| Formula | Symmetry | Method | Maximum altermagnetic spin splitting [eV] | Mean altermagnetic band splitting [eV] | Energy gain of the most stable altermagnetic configuration over the lowest non-altermagnetic one [meV per magnetic atom] |
|---|---|---|---|---|---|
| Fe2V2O7 | C2/c | r2SCAN+U | 0.20 | 0.019 | 1.6 |